compound  functional  result
BaNb₂O₆(021) [C222₁] with a NaCl(100) [Fm-3m] overlayer  r²SCAN+rVV10 with HSE06 band edges  valence band offset of NaCl with respect to BaNb₂O₆ -0.02 eV; conduction band offset of NaCl with respect to BaNb₂O₆ 2.32 eV
Fm-3m NaI(100) on I4/mmm CaO2(001)  r²SCAN+rVV10 with HSE06 band edges  valence band offset of NaI with respect to CaO₂ 0.299 eV; conduction band offset of NaI with respect to CaO₂ -0.342 eV
ScAlO₃(100) [Pnma] with a ZnSe(110) [F-43m] overlayer  r²SCAN+rVV10 with HSE06 band edges  valence band offset of ZnSe with respect to ScAlO₃ 2.57 eV; conduction band offset of ZnSe with respect to ScAlO₃ -1.63 eV
K₂S(110) [Fm-3m] with a CuInSe₂(110) [I-42d] overlayer, fit 2  r²SCAN+rVV10 with HSE06 band edges  valence band offset of CuInSe₂ with respect to K₂S 1.05 eV; conduction band offset of CuInSe₂ with respect to K₂S -1.57 eV
Pm-3m Mg3NF3(100) on F-43m ZnTe(110)  r²SCAN+rVV10 with HSE06 band edges  valence band offset of Mg₃NF₃ with respect to ZnTe -2.21 eV; conduction band offset of Mg₃NF₃ with respect to ZnTe 1.24 eV
TiS₃(001) [P2₁/m] with a CsBr(110) [Pm-3m] overlayer  r²SCAN+rVV10 with HSE06 band edges  valence band offset of CsBr with respect to TiS₃ -0.432 eV; conduction band offset of CsBr with respect to TiS₃ 4.05 eV
P-4m2 Si3Ge(210) [diamond structure (310)] on Pna21 BiInO3(100)  r²SCAN+rVV10 with HSE06 band edges  valence band offset of Si₃Ge with respect to BiInO₃ 2.48 eV
BP(110) [F-43m] with a CuGaSe₂(110) [I-42d] overlayer  r²SCAN+rVV10 with HSE06 band edges  valence band offset of CuGaSe₂ with respect to BP -0.18 eV; conduction band offset of CuGaSe₂ with respect to BP -0.76 eV